Computed values

Q: What does r²SCAN+rVV10 give for PtSnSe4 (space group P-3m1, trigonal) (remark: doubtful: it relaxed to a cell whose proportions differ from the given one's by over 8%)?
A: The unit-cell volume (6 atoms) is 143.4 Å³ and the volume per atom is 23.90 Å³.

Q: What does PBEsol give for LaPdIn2Si (space group Imm2)?
A: The cell volume is 215.1 Å³ and the number of formula units Z is 2.